Calculated properties

Ca2InRuO6 [P2_1/c]
functional: r²SCAN
magnetic moment per formula unit: 0.00 μB

PbHo2O2 [Cmcm]
functional: HSE
remark: 4f moments left out
magnetic moment per formula unit: 0.00 μB

YFeF6 [Fm-3m]
functional: HSE
remark: other calculations of this phase find no net moment
magnetic moment per formula unit: 5.00 μB

MgOsZnH6 [F-43m]
functional: r2SCAN+D3
magnetic moment per formula unit: 0.00 μB